DFT results

Within DFT (r2SCAN), Ti<sub>4</sub>NbGe<sub>3</sub> [I4/mcm, tetragonal] (remark: metallic, and in good metals electrons carry most of the heat) is found to have a bulk-to-shear modulus ratio of 1.99, a speed of longitudinal sound waves of 6.17 km s⁻¹, a speed of sound (transverse waves) of 3.39 km s⁻¹, an average elastic wave velocity v<sub>m</sub> of 3.77 km s⁻¹, a Debye temperature (Θ<sub>D</sub>) of 445 K and a lower limit of lattice thermal conductivity of 1.1 W/(m K).
Within r2SCAN+rVV10, CaMn<sub>2</sub>Bi<sub>2</sub> [P-3m1, trigonal] is found to have a bulk-to-shear modulus ratio of 1.84, a speed of longitudinal sound waves of 3.32 km s⁻¹, a speed of sound (transverse waves) of 1.86 km s⁻¹, an average elastic wave velocity v<sub>m</sub> of 2.07 km s⁻¹, a Debye temperature (Θ<sub>D</sub>) of 204 K and a lower limit of lattice thermal conductivity of 0.43 W/(m K).
Within DFT (r2SCAN), Au<sub>3</sub>Cd [I4/mmm, tetragonal] (remark: metallic, and in good metals electrons carry most of the heat) is found to have a bulk-to-shear modulus ratio of 5.31, a speed of longitudinal sound waves of 3.19 km s⁻¹, a speed of sound (transverse waves) of 1.24 km s⁻¹, an average elastic wave velocity v<sub>m</sub> of 1.40 km s⁻¹, a Debye temperature (Θ<sub>D</sub>) of 159 K and a lower limit of lattice thermal conductivity of 0.46 W/(m K).
Ti<sub>2</sub>PS<sub>10</sub> [P2<sub>1</sub>2<sub>1</sub>2, orthorhombic] was studied in r2SCAN+rVV10, where its bulk-to-shear modulus ratio equals 1.42, its speed of longitudinal sound waves equals 3.67 km s⁻¹, its speed of sound (transverse waves) equals 2.21 km s⁻¹, its average elastic wave velocity v<sub>m</sub> equals 2.45 km s⁻¹, its Debye temperature (Θ<sub>D</sub>) equals 253 K and its lower limit of lattice thermal conductivity equals 0.54 W/(m K).
ZnV<sub>2</sub>O<sub>2</sub>F<sub>8</sub> [P-1, triclinic] was studied in r2SCAN+rVV10, where its bulk-to-shear modulus ratio equals 1.51, its speed of longitudinal sound waves equals 3.43 km s⁻¹, its speed of sound (transverse waves) equals 2.03 km s⁻¹, its average elastic wave velocity v<sub>m</sub> equals 2.25 km s⁻¹, its Debye temperature (Θ<sub>D</sub>) equals 282 K and its lower limit of lattice thermal conductivity equals 0.74 W/(m K).
Within r2SCAN+rVV10, Ag2SiF7 [C2/c] is found to have a bulk-to-shear modulus ratio of 2.80, a speed of longitudinal sound waves of 4.01 km s⁻¹, a speed of sound (transverse waves) of 1.97 km s⁻¹, an average elastic wave velocity v<sub>m</sub> of 2.22 km s⁻¹, a Debye temperature (Θ<sub>D</sub>) of 288 K and a lower limit of lattice thermal conductivity of 0.85 W/(m K).
ZrCuZn<sub>3</sub> [P2<sub>1</sub>/m, monoclinic] was studied in DFT (r2SCAN) (remark: metallic, and in good metals electrons carry most of the heat), where its bulk-to-shear modulus ratio equals 2.98, its speed of longitudinal sound waves equals 4.64 km s⁻¹, its speed of sound (transverse waves) equals 2.24 km s⁻¹, its average elastic wave velocity v<sub>m</sub> equals 2.51 km s⁻¹, its Debye temperature (Θ<sub>D</sub>) equals 302 K and its lower limit of lattice thermal conductivity equals 0.83 W/(m K).
Within r2SCAN+U+rVV10, hohmannite (Fe<sub>2</sub>O(SO<sub>4</sub>)<sub>2</sub>·8H<sub>2</sub>O) is found to have a bulk-to-shear modulus ratio of 2.27, a speed of longitudinal sound waves of 4.90 km s⁻¹, a speed of sound (transverse waves) of 2.58 km s⁻¹, an average elastic wave velocity v<sub>m</sub> of 2.89 km s⁻¹, a Debye temperature (Θ<sub>D</sub>) of 415 K and a lower limit of lattice thermal conductivity of 1.3 W/(m K).
DyNiZn [P-62m, hexagonal] was studied in DFT (r2SCAN) (remark: metallic, and in good metals electrons carry most of the heat), where its bulk-to-shear modulus ratio equals 2.96, its speed of longitudinal sound waves equals 3.91 km s⁻¹, its speed of sound (transverse waves) equals 1.89 km s⁻¹, its average elastic wave velocity v<sub>m</sub> equals 2.12 km s⁻¹, its Debye temperature (Θ<sub>D</sub>) equals 244 K and its lower limit of lattice thermal conductivity equals 0.64 W/(m K).
LaY<sub>4</sub>S<sub>5</sub> [Immm, orthorhombic] was studied in DFT (r2SCAN) (remark: metallic, and in good metals electrons carry most of the heat), where its bulk-to-shear modulus ratio equals 2.09, its speed of longitudinal sound waves equals 5.64 km s⁻¹, its speed of sound (transverse waves) equals 3.05 km s⁻¹, its average elastic wave velocity v<sub>m</sub> equals 3.40 km s⁻¹, its Debye temperature (Θ<sub>D</sub>) equals 362 K and its lower limit of lattice thermal conductivity equals 0.83 W/(m K).
Ti<sub>4</sub>ZnAl<sub>5</sub> [P4/m, tetragonal] was studied in DFT (r2SCAN) (remark: metallic, and in good metals electrons carry most of the heat), where its bulk-to-shear modulus ratio equals 1.39, its speed of longitudinal sound waves equals 7.49 km s⁻¹, its speed of sound (transverse waves) equals 4.54 km s⁻¹, its average elastic wave velocity v<sub>m</sub> equals 5.01 km s⁻¹, its Debye temperature (Θ<sub>D</sub>) equals 595 K and its lower limit of lattice thermal conductivity equals 1.5 W/(m K).
Within DFT (r2SCAN), xenotime YPO<sub>4</sub> [I4<sub>1</sub>/amd, tetragonal] is found to have a bulk-to-shear modulus ratio of 2.29, a speed of longitudinal sound waves of 7.46 km s⁻¹, a speed of sound (transverse waves) of 3.92 km s⁻¹, an average elastic wave velocity v<sub>m</sub> of 4.38 km s⁻¹, a Debye temperature (Θ<sub>D</sub>) of 570 K and a lower limit of lattice thermal conductivity of 1.6 W/(m K).
Cs<sub>2</sub>IrF<sub>6</sub> [P-3m1, trigonal] was studied in DFT (r2SCAN), where its bulk-to-shear modulus ratio equals 2.21, its speed of longitudinal sound waves equals 2.68 km s⁻¹, its speed of sound (transverse waves) equals 1.43 km s⁻¹, its average elastic wave velocity v<sub>m</sub> equals 1.59 km s⁻¹, its Debye temperature (Θ<sub>D</sub>) equals 179 K and its lower limit of lattice thermal conductivity equals 0.44 W/(m K).
Sc<sub>4</sub>Ni<sub>2</sub>PdCu [R-3m, rhombohedral] was studied in DFT (r2SCAN) (remark: metallic, and in good metals electrons carry most of the heat), where its bulk-to-shear modulus ratio equals 2.47, its speed of longitudinal sound waves equals 5.41 km s⁻¹, its speed of sound (transverse waves) equals 2.77 km s⁻¹, its average elastic wave velocity v<sub>m</sub> equals 3.11 km s⁻¹, its Debye temperature (Θ<sub>D</sub>) equals 363 K and its lower limit of lattice thermal conductivity equals 0.94 W/(m K).
GaVO<sub>4</sub> [I-4, tetragonal] was studied in DFT (r2SCAN), where its bulk-to-shear modulus ratio equals 0.95, its speed of longitudinal sound waves equals 2.93 km s⁻¹, its speed of sound (transverse waves) equals 1.94 km s⁻¹, its average elastic wave velocity v<sub>m</sub> equals 2.12 km s⁻¹, its Debye temperature (Θ<sub>D</sub>) equals 235 K and its lower limit of lattice thermal conductivity equals 0.52 W/(m K).
Rh<sub>8</sub>Zn<sub>5</sub>B<sub>4</sub> [Cmmm, orthorhombic] was studied in DFT (r2SCAN) (remark: metallic, and in good metals electrons carry most of the heat), where its bulk-to-shear modulus ratio equals 2.51, its speed of longitudinal sound waves equals 5.83 km s⁻¹, its speed of sound (transverse waves) equals 2.97 km s⁻¹, its average elastic wave velocity v<sub>m</sub> equals 3.33 km s⁻¹, its Debye temperature (Θ<sub>D</sub>) equals 434 K and its lower limit of lattice thermal conductivity equals 1.3 W/(m K).
TiAs2O7 [C2/c] was studied in DFT (r2SCAN), where its bulk-to-shear modulus ratio equals 1.65, its speed of longitudinal sound waves equals 6.39 km s⁻¹, its speed of sound (transverse waves) equals 3.70 km s⁻¹, its average elastic wave velocity v<sub>m</sub> equals 4.10 km s⁻¹, its Debye temperature (Θ<sub>D</sub>) equals 525 K and its lower limit of lattice thermal conductivity equals 1.4 W/(m K).
Within r2SCAN+U, CuFe2V3O12 [P-1] is found to have a bulk-to-shear modulus ratio of 2.31, a speed of longitudinal sound waves of 5.75 km s⁻¹, a speed of sound (transverse waves) of 3.01 km s⁻¹, an average elastic wave velocity v<sub>m</sub> of 3.37 km s⁻¹, a Debye temperature (Θ<sub>D</sub>) of 427 K and a lower limit of lattice thermal conductivity of 1.2 W/(m K).
Mg<sub>4</sub>Au<sub>3</sub>Ga [P4/mmm, tetragonal] was studied in DFT (r2SCAN) (remark: metallic, and in good metals electrons carry most of the heat), where its bulk-to-shear modulus ratio equals 2.81, its speed of longitudinal sound waves equals 3.63 km s⁻¹, its speed of sound (transverse waves) equals 1.78 km s⁻¹, its average elastic wave velocity v<sub>m</sub> equals 2.00 km s⁻¹, its Debye temperature (Θ<sub>D</sub>) equals 228 K and its lower limit of lattice thermal conductivity equals 0.59 W/(m K).
Ba<sub>3</sub>Au<sub>4</sub>Si<sub>4</sub> [C2/m, monoclinic] was studied in DFT (r2SCAN) (remark: metallic, and in good metals electrons carry most of the heat), where its bulk-to-shear modulus ratio equals 2.27, its speed of longitudinal sound waves equals 3.59 km s⁻¹, its speed of sound (transverse waves) equals 1.89 km s⁻¹, its average elastic wave velocity v<sub>m</sub> equals 2.11 km s⁻¹, its Debye temperature (Θ<sub>D</sub>) equals 217 K and its lower limit of lattice thermal conductivity equals 0.49 W/(m K).
Within DFT (r2SCAN), TaCrRh6 [P4/mmm] (remark: metallic, and in good metals electrons carry most of the heat) is found to have a bulk-to-shear modulus ratio of 1.72, a speed of longitudinal sound waves of 6.04 km s⁻¹, a speed of sound (transverse waves) of 3.46 km s⁻¹, an average elastic wave velocity v<sub>m</sub> of 3.84 km s⁻¹, a Debye temperature (Θ<sub>D</sub>) of 474 K and a lower limit of lattice thermal conductivity of 1.2 W/(m K).
Within r2SCAN+rVV10, La<sub>2</sub>Te<sub>2</sub>S [Ibam, orthorhombic] is found to have a bulk-to-shear modulus ratio of 2.65, a speed of longitudinal sound waves of 3.75 km s⁻¹, a speed of sound (transverse waves) of 1.88 km s⁻¹, an average elastic wave velocity v<sub>m</sub> of 2.11 km s⁻¹, a Debye temperature (Θ<sub>D</sub>) of 195 K and a lower limit of lattice thermal conductivity of 0.40 W/(m K).
Rb<sub>2</sub>AgTaS<sub>4</sub> [Fddd, orthorhombic] was studied in r2SCAN+rVV10, where its bulk-to-shear modulus ratio equals 2.11, its speed of longitudinal sound waves equals 2.80 km s⁻¹, its speed of sound (transverse waves) equals 1.51 km s⁻¹, its average elastic wave velocity v<sub>m</sub> equals 1.69 km s⁻¹, its Debye temperature (Θ<sub>D</sub>) equals 164 K and its lower limit of lattice thermal conductivity equals 0.34 W/(m K).
Sc<sub>4</sub>MgRh<sub>3</sub> [P4/mmm, tetragonal] was studied in DFT (r2SCAN) (remark: metallic, and in good metals electrons carry most of the heat), where its bulk-to-shear modulus ratio equals 3.24, its speed of longitudinal sound waves equals 5.15 km s⁻¹, its speed of sound (transverse waves) equals 2.41 km s⁻¹, its average elastic wave velocity v<sub>m</sub> equals 2.71 km s⁻¹, its Debye temperature (Θ<sub>D</sub>) equals 310 K and its lower limit of lattice thermal conductivity equals 0.82 W/(m K).